Simulation summary

Calculations on Ti₃TaIn₂N₂ (P3m1) with r²SCAN yield a volume of the unit cell (8 atoms) of 115.8 Å³ and a volume per atom of 14.47 Å³.
Calculations on Rb₂Sb₄S₇ (P1̄) with r2SCAN+rVV10 yield a volume of the unit cell (26 atoms) of 787.0 Å³ and a volume per atom of 30.27 Å³.
With r2SCAN+rVV10, we obtain for K4AgPu3S8 (C2/m) a volume of the unit cell (Z = 2) of 822.1 Å³.
Calculations on Ag₄Ti₂SeSTe₄ (Cm) with GGA-PBEsol yield a volume of the unit cell of 645.0 Å³ and a number of atoms in the cell of 24.
Calculations on RbNaDy₂O₄ (P6₃/mmc) with r²SCAN yield a volume of the unit cell of 245.6 Å³ and a number of formula units Z of 2.
With HSE, we obtain for TiNb3Co4Cu2 (Amm2) a volume of the unit cell of 272.2 Å³ and a number of formula units Z of 2.
Calculations on Nb₈TaAl₃Mo₄ (Pm3̄m) with r²SCAN yield a volume of the unit cell of 272.2 Å³ and a number of formula units Z of 1.
Calculations on ZnSe (P6₃/mmc) with OFR2 yield a volume of the unit cell of 74.24 Å³ and a number of atoms in the cell of 4.
With CHGNet 0.3.0 (machine-learned potential), we obtain for Fe₂CoPd (P4/mmm) a volume of the unit cell of 50.41 Å³, a number of atoms in the cell of 4 and a volume per atom of 12.60 Å³.
Calculations on Mo₂S₃Se (Pmm2) with PET-OMat-S+D3(BJ) (machine-learned potential) yield a volume of the unit cell of 216.3 Å³, a number of formula units Z of 2 and a volume per atom of 18.02 Å³.
With r²SCAN, we obtain for YMgFe₂ (R3m) a volume of the unit cell (hexagonal axes) of 463.0 Å³ and a number of formula units Z of 6.
With BEEF-vdW, we obtain for Mn₃CuIn₄ (I4/mmm) (remark: not the ground state) a volume of the unit cell (16 atoms) of 291.1 Å³ and a volume per atom of 18.20 Å³.